Computed values

La2 Sb1 Si1 in Cmcm (elements: metals) was studied in DFT-r2SCAN, where its energy of the cheapest swap of two unlike atoms equals 0.14 eV.